r2SCAN meta-GGA gives NaCdSb in P4/nmm a cell volume of 165.4 Å³, a number of atoms in the cell of 6 and a volume per atom of 27.57 Å³.
PET-OMat-S (machine-learned potential) gives Ge5Si in P3m1 a cell volume (Z = 1) of 139.4 Å³ and a volume per atom of 23.24 Å³.
r2SCAN meta-GGA gives FeRuN4 in P21212 a cell volume of 99.52 Å³ and a number of atoms in the cell of 12.
DFT (PBEsol) gives Ni2AgGa in I4/mmm a cell volume (8 atoms) of 101.2 Å³.